DFT results

When orthorhombic MgCd₂SSe₂ [#36] is calculated with SOGGA11, the unit-cell volume is 687.9 Å³ and the number of atoms in the cell is 24.
When triclinic Li₂Ba₇Pb₂P₁₂O₄₀ [#2] is calculated with r2SCAN meta-GGA, the unit cell volume is 911.3 Å³, the number of atoms in the cell is 63 and the volume per atom is 14.46 Å³.
When orthorhombic In₃AlAsSb₃ [#38] is calculated with DFT (PBEsol), the volume of the unit cell is 504.8 Å³ and the number of formula units Z is 2.
We ran HSE06 hybrid DFT on monoclinic Rb₂W₂O₇ [#14] and found that its unit cell volume (22 atoms) is 346.5 Å³.
When NiPt2Cu2Ga [P2/m] is calculated with MACE-MPA-0 (machine-learned potential), the cell volume (6 atoms) is 80.13 Å³.
When orthorhombic Zn₂AsN₃ [#36] is calculated with HSE06 hybrid DFT, the cell volume is 276.5 Å³, the number of atoms in the cell is 24 and the volume per atom is 11.52 Å³.
We ran r2SCAN meta-GGA on orthorhombic Ga₂TaSbO₈ [#65] and found that its volume of the conventional unit cell (24 atoms) is 259.7 Å³.
We ran r2SCAN meta-GGA on hexagonal V₄ZnC₂S [#187] and found that its cell volume (Z = 1) is 92.16 Å³ and its volume per atom is 11.52 Å³.